DFT results

Task: estimate the DD-RSH-CAM result for a missing O atom in ilmenite-type LN (remark: further charges may be stable).
Answer: transition level above valence band (+2/0) 4.92 eV, transition level below conduction band (+2/0) 1.92 eV, transition level above valence band (0/-1) 5.59 eV, transition level below conduction band (0/-1) 1.25 eV, transition level above valence band (-1/-2) 5.71 eV and transition level below conduction band (-1/-2) 1.13 eV

Q: What does r2SCAN's bands fitted to HSE06's (with spin-orbit coupling) give for BiCd2SbI4 [R3m] (temperature: 600, bands: hse06, carriers: electrons, doping: 19)?
A: The band gap of the bands used, in HSE06 with spin-orbit coupling is 0.56 eV.